Simulation summary

Within r²SCAN, Ba(SCN)Cl (space group P21/m) (at 300 K) is found to have a cubic anharmonicity of the forces at classical thermal amplitudes as a percentage of the harmonic term of 18.